{"compound": "SnGeS2", "space_group": "No. 123", "method": "MACE-MPA-0 (machine-learned potential)", "unit cell volume [Å³]": 90.89, "number of formula units Z": 1, "volume per atom [Å³]": 22.72}
{"compound": "Pt4Co2Fe", "space_group": "No. 166", "method": "PET-OMat-S (machine-learned potential)", "unit cell volume (hexagonal axes, 21 atoms) [Å³]": 295.0, "volume per atom [Å³]": 14.05}
{"compound": "Ac2MgO4", "space_group": "No. 139", "method": "sX-LDA", "unit cell volume (14 atoms) [Å³]": 193.2}
{"compound": "Pt2FeV", "space_group": "No. 59", "method": "PBEsol", "remark": "doubtful", "volume of the conventional unit cell [Å³]": 107.5, "number of atoms in the cell": 8, "volume per atom [Å³]": 13.44}
{"compound": "Ag3SbO4", "space_group": "No. 31", "method": "HSE06", "unit cell volume (Z = 2) [Å³]": 272.0}
{"compound": "Hf3Se2", "space_group": "I4/mmm", "method": "r²SCAN", "unit-cell volume [Å³]": 218.3, "number of atoms in the cell": 10}
{"compound": "Ti2O3F2", "space_group": "C2", "method": "r²SCAN", "volume of the unit cell [Å³]": 309.7, "number of atoms in the cell": 28, "volume per atom [Å³]": 11.06}
{"compound": "CdHgO2", "space_group": "P3m1", "method": "SevenNet-l3i5 (machine-learned potential)", "volume of the unit cell [Å³]": 71.28, "number of formula units Z": 1}
{"compound": "Pt5Tm", "space_group": "No. 65", "method": "r²SCAN", "conventional cell volume (Z = 2) [Å³]": 195.7}
{"compound": "NaNbO3", "space_group": "R3m", "method": "MACE-MPA-0+D3(BJ) (machine-learned potential)", "cell volume V (hexagonal axes, Z = 3) [Å³]": 192.8}
{"compound": "NiPt2Nb", "space_group": "No. 119", "method": "N12", "volume of the unit cell [Å³]": 115.2, "number of atoms in the cell": 8}
{"compound": "Zr2HfC", "space_group": "No. 166", "method": "r²SCAN", "unit cell volume (hexagonal axes, Z = 6) [Å³]": 444.5, "volume per atom [Å³]": 18.52}
{"compound": "MnAgF4", "space_group": "No. 14", "method": "r²SCAN", "cell volume V [Å³]": 155.9, "number of formula units Z": 2, "volume per atom [Å³]": 12.99}
{"compound": "Zr3La", "space_group": "No. 65", "method": "BEEF-vdW", "unit cell volume (8 atoms) [Å³]": 205.3, "volume per atom [Å³]": 25.66}
{"compound": "Zr2HgCdP3Cl3", "space_group": "No. 8", "method": "PBE+D3(BJ)", "cell volume (20 atoms) [Å³]": 451.3, "volume per atom [Å³]": 22.56}
{"compound": "vacancy-ordered double perovskite cesium hexachlorostannate", "method": "PBE", "volume of the unit cell (36 atoms) [Å³]": 1239, "volume per atom [Å³]": 34.42}
{"compound": "Cd2BeO3", "space_group": "No. 44", "method": "r²SCAN", "unit cell volume [Å³]": 149.6, "number of formula units Z": 2, "volume per atom [Å³]": 12.47}
{"compound": "diamond-cubic germanium", "space_group": "No. 227", "method": "RPBE", "unit-cell volume [Å³]": 203.4, "number of atoms in the cell": 8, "volume per atom [Å³]": 25.43}
{"compound": "Sr3BaH4P4", "space_group": "No. 44", "method": "HSE06", "volume of the unit cell [Å³]": 558.4, "number of formula units Z": 2}
{"compound": "Ni2PdRuGe4", "space_group": "No. 6", "method": "MACE-MPA-0 (machine-learned potential)", "unit-cell volume (Z = 1) [Å³]": 118.9}
{"compound": "MnLa2PoO6", "space_group": "No. 225", "method": "PBE+U", "unit cell volume (Z = 4) [Å³]": 600.8}
{"compound": "Bi2Se2ICl", "space_group": "P3m1", "method": "r²SCAN+D3(BJ)", "unit cell volume (12 atoms) [Å³]": 386.4}
{"compound": "CuIrSr2C", "space_group": "No. 123", "method": "r²SCAN+SOC", "unit cell volume (Z = 1) [Å³]": 114.2}
{"compound": "Ag2InBO4", "space_group": "I-4", "method": "r²SCAN", "conventional cell volume (Z = 2) [Å³]": 198.9}
{"compound": "Zr3Zn", "space_group": "Pmm2", "method": "PBEsol", "unit-cell volume (Z = 1) [Å³]": 80.89}
{"compound": "La4SnPbO10", "space_group": "P2/m", "method": "SCAN+rVV10", "cell volume (16 atoms) [Å³]": 220.0, "volume per atom [Å³]": 13.75}
{"compound": "PtVCa2O6", "space_group": "No. 12", "method": "PET-OMat-S (machine-learned potential)", "cell volume V (20 atoms) [Å³]": 229.2}
{"compound": "In2Sc2YN5", "space_group": "No. 107", "method": "LDA", "unit-cell volume (20 atoms) [Å³]": 243.1, "volume per atom [Å³]": 12.16}
{"compound": "Ba12TiO20", "space_group": "No. 139", "method": "r²SCAN", "unit-cell volume (66 atoms) [Å³]": 1166}
{"compound": "Sr2TaN3", "space_group": "Cmc21", "method": "r²SCAN", "cell volume V (24 atoms) [Å³]": 451.4}
{"compound": "Mg4SeTe3", "space_group": "No. 160", "method": "HSE06", "volume of the unit cell (hexagonal axes) [Å³]": 763.4, "number of formula units Z": 3}
{"compound": "SnY4N2S", "space_group": "No. 187", "method": "HSEsol", "cell volume [Å³]": 149.8, "number of atoms in the cell": 8}